Calculated properties

With r2SCAN+rVV10 with HSE06 band edges, we obtain for Al3Sc(111) on LiNbO3(11−20) (lithium niobate structure) a Schottky barrier height for electrons of 0.64 eV.
With r2SCAN+rVV10 with HSE06 band edges, we obtain for Fd-3m LiZn(100) on I-42m Cu2ZnSiTe4(001) (remark: this method failed a lab check: a barrier's change between two metals on one substrate) a Schottky barrier height for electrons of 0.16 eV and a Schottky barrier height for holes of 0.72 eV.
With r2SCAN+rVV10 with HSE06 band edges, we obtain for I4/mmm Pt2Si(112) on P42/nmc Zn3P2(100) (remark: this method failed a lab check: a barrier's change between two metals on one substrate) a Schottky barrier height for electrons of 0.40 eV and a Schottky barrier height for holes of 0.77 eV.
Calculations on Ru(0001) on LiF(001) (rock salt structure) with r2SCAN+rVV10 with HSE06 band edges yield a Schottky barrier height for electrons of 6.69 eV.
As measured, Ni on ZrO2 (cubic) has a Schottky barrier for electrons of 2.04 eV (single crystal, (001) face, yttria-stabilised, about 0.5 monolayer Al at interface, from gap 5.80 eV minus hole barrier, XPS). With r2SCAN+rVV10 with HSE06 band edges, we obtain for Ni(111) on baddeleyite-structured ZrO2(001) a Schottky barrier height for electrons of 1.43 eV.
With r2SCAN+rVV10 with HSE06 band edges, we obtain for Mo(110) on Si2N2O(010) a Schottky barrier height for electrons of 3.91 eV.
With r2SCAN+rVV10 with HSE06 band edges, we obtain for Hf(0001) (P6_3/mmc) deposited on SnO(001) (P4/nmm) (remark: this method failed a lab check: a barrier's change between two metals on one substrate) a Schottky barrier height for electrons of -0.274 eV and a Schottky barrier height for holes of 0.516 eV.
Calculations on Rh(001) on Sr2TiO4(001) with r2SCAN+rVV10 with HSE06 band edges yield a Schottky barrier height for electrons of 0.848 eV.
Calculations on VTc(111) (Pm-3m) deposited on GeS(100) (Pnma) with r2SCAN+rVV10 with HSE06 band edges (remark: this method failed a lab check: a barrier's change between two metals on one substrate) yield a Schottky barrier height for electrons of 0.99 eV and a Schottky barrier height for holes of 0.70 eV.
With r2SCAN+rVV10 with HSE06 band edges, we obtain for YSi2(001) (I4_1/amd) deposited on InGaP2(001) (P-4m2) [zincblende (100)] (remark: this method failed a lab check: a barrier's change between two metals on one substrate) a Schottky barrier height for electrons of 1.28 eV and a Schottky barrier height for holes of 0.50 eV.
With r2SCAN+rVV10 with HSE06 band edges, we obtain for CuAl2(101) (I4/mcm) deposited on MoO3(100) (Pnma) (remark: this method failed a lab check: a barrier's change between two metals on one substrate) a Schottky barrier height for electrons of 0.20 eV and a Schottky barrier height for holes of 3.01 eV.
Calculations on CuAl2(101) (I4/mcm) deposited on RbI(100) (Fm-3m) with r2SCAN+rVV10 with HSE06 band edges (remark: this method failed a lab check: a barrier's change between two metals on one substrate) yield a Schottky barrier height for electrons of 2.39 eV and a Schottky barrier height for holes of 2.21 eV.
Calculations on a-Sn0.8Zr0.2O2 on top of 4H-SiC with r2SCAN with hybrid band edges (remark: a learned potential made the glass; this method failed a lab check: barrier for electrons) yield a conduction-edge offset (Sn0.8Zr0.2O2 relative to 4H-SiC) of -1.672 eV.
With r2SCAN+rVV10 with HSE06 band edges, we obtain for Pm-3m LaSn3(100) on R-3m AgInO2(01-12) (remark: this method failed a lab check: a barrier's change between two metals on one substrate) a Schottky barrier height for electrons of -0.197 eV and a Schottky barrier height for holes of 1.81 eV.
With r2SCAN+rVV10 with HSE06 band edges, we obtain for TiN(100) (Fm-3m) deposited on MgSb2O6(001) (P4_2/mnm) (remark: this method failed a lab check: a barrier's change between two metals on one substrate) a Schottky barrier height for electrons of 0.0186 eV and a Schottky barrier height for holes of 3.25 eV.
Calculations on an Y3Au2/AlP(001) stack with r2SCAN with HSE06 band edges (remark: this method failed its lab check) yield a Schottky barrier height for electrons of 0.09 eV and a Schottky barrier height for holes of 2.16 eV.
With r2SCAN with HSE06 band edges, we obtain for a CoSi/GaSb(100) stack (remark: this method failed a lab check: a barrier's change between two contacts on one III–V crystal; this method failed a lab check: a barrier's change between two nitrides or other such compounds on Si or Ge) a Schottky barrier height for electrons of 0.32 eV and a Schottky barrier height for holes of 0.22 eV.
With r2SCAN+rVV10 with HSE06 band edges, we obtain for ML PtSe2 supported on Hf(0001) (remark: this method failed a lab check: a barrier's change between two contacts, against spectra) a Schottky barrier height for electrons of 1.248 eV and a Schottky barrier height for holes of 0.493 eV.
Calculations on Mo(110) (Im-3m) deposited on SrBi2Ta2O9(100) (Cmc2_1) with r2SCAN+rVV10 with HSE06 band edges (remark: this method failed a lab check: a barrier's change between two metals on one substrate) yield a Schottky barrier height for electrons of 0.99 eV and a Schottky barrier height for holes of 2.74 eV.
With r2SCAN+rVV10 with HSE06 band edges, we obtain for HfC(100) (Fm-3m) deposited on NaF(100) (Fm-3m) (remark: this method failed a lab check: a barrier's change between two metals on one substrate) a Schottky barrier height for electrons of 2.00 eV and a Schottky barrier height for holes of 6.84 eV.
Calculations on Fm-3m TiN(100) on I4/mmm Ba2SnO4(001) with r2SCAN+rVV10 with HSE06 band edges (remark: this method failed a lab check: a barrier's change between two metals on one substrate) yield a Schottky barrier height for electrons of 0.00446 eV and a Schottky barrier height for holes of 4.42 eV.
Calculations on a VGe2/6H-SiC(0001) stack with r2SCAN with HSE06 band edges (remark: this method failed its lab check) yield a Schottky barrier height for electrons of 1.20 eV and a Schottky barrier height for holes of 1.71 eV.
With r2SCAN+rVV10 with HSE06 band edges, we obtain for CoSi2(111) (Fm-3m) deposited on Ba5Nb4O15(0001) (P-3m1) (remark: this method failed a lab check: a barrier's change between two metals on one substrate) a Schottky barrier height for electrons of 2.54 eV and a Schottky barrier height for holes of 1.56 eV.
With r2SCAN+rVV10 with HSE06 band edges, we obtain for ZrN(100) (Fm-3m) deposited on Cu3PSe4(110) (Pmn2_1) (remark: this method failed a lab check: a barrier's change between two metals on one substrate) a Schottky barrier height for electrons of 0.307 eV and a Schottky barrier height for holes of 0.765 eV.